Computed values

Sr3CdTa8O24 in P2 by HSE06 -> cell volume V (36 atoms) 477.7 Å³, volume per atom 13.27 Å³